Calculated properties

Li3Na3Sb2F12 in #230 by rev-vdW-DF2 => volume of the unit cell (160 atoms) 2192 Å³
BaSb in #92 by PBE => volume of the unit cell (Z = 8) 731.8 Å³
InOI in #59 by r²SCAN => volume of the unit cell (6 atoms) 150.6 Å³, volume per atom 25.10 Å³
Ca4Ni3(CN)2C in C2/m by LDA => volume of the unit cell 333.6 Å³, number of formula units Z 2, volume per atom 13.90 Å³
Hf6Sc12KC8N7Cl6 in #157 by r²SCAN => volume of the unit cell (Z = 1) 604.0 Å³
CaCoPdGe2 in I-4m2 by PBEsol => volume of the unit cell (10 atoms) 170.5 Å³
AuAlSeS in Cm by PBEsol => volume of the unit cell (24 atoms) 497.7 Å³, volume per atom 20.74 Å³
CuGdOSe in #129 by r²SCAN => volume of the unit cell 133.6 Å³, number of formula units Z 2, volume per atom 16.70 Å³
MgZn3S2Se2 in P3m1 by PET-OMAD-S (machine-learned potential) => volume of the unit cell 173.0 Å³, number of atoms in the cell 8, volume per atom 21.62 Å³
K5I4 in #12 by r2SCAN+rVV10 => volume of the unit cell (Z = 4) 1717 Å³
GaAlIn2Se2Te2 in #6 by PET-OMat-S+D3(BJ) (machine-learned potential) => volume of the unit cell 236.9 Å³, number of atoms in the cell 8
PbCs2F6 in #164 by PBE0 => volume of the unit cell 187.3 Å³, number of formula units Z 1